Compound, Symmetry, Functional, Result
PuBrF, P4/nmm, r²SCAN+U, largest local spin moment inside an integration sphere 5.27 μB
Ni4Li3KF12, Im-3, r²SCAN+U, largest local spin moment inside an integration sphere 1.75 μB; stabilization energy of the best altermagnetic state over the best competing magnetic state -9.9 meV per magnetic atom
FeCe4O10, P2/c, r²SCAN+U, largest local spin moment inside an integration sphere 3.90 μB
VFr2As2, Ibam, r²SCAN+rVV10, largest local spin moment inside an integration sphere 1.34 μB
Ru4V3Nb, P4/mmm, DFT-r2SCAN, largest local spin moment inside an integration sphere 0.60 μB
Sr2FeGaO5, Cmc21, r²SCAN+U, largest local spin moment inside an integration sphere 3.79 μB; stabilization energy of the best altermagnetic state over the best competing magnetic state -9.2 meV per magnetic atom
ScTi5Ga3, P63/mcm, DFT-r2SCAN, largest local spin moment inside an integration sphere 0.84 μB; splitting between spin-up and spin-down bands averaged over the top 1 eV of filled states 0.019 eV; average spin splitting within 1 eV above the conduction band minimum 0.022 eV; highest degree of spin polarisation of an electric current 0.0 %
In3Co2Y3, Amm2, DFT-r2SCAN, largest local spin moment inside an integration sphere 1.55 μB; stabilization energy of the best altermagnetic state over the best competing magnetic state -33 meV per magnetic atom
La2CrIr3As4, P-4m2, DFT-r2SCAN, largest local spin moment inside an integration sphere 3.15 μB
SrMoO3, P-1, r²SCAN+U, largest local spin moment inside an integration sphere 1.03 μB
Ga2Co2Ba, Fddd, DFT-r2SCAN, largest local spin moment inside an integration sphere 1.23 μB; stabilization energy of the best altermagnetic state over the best competing magnetic state -5.2 meV per magnetic atom
PaTl4Se4, C2/m, r²SCAN+rVV10, largest local spin moment inside an integration sphere 0.97 μB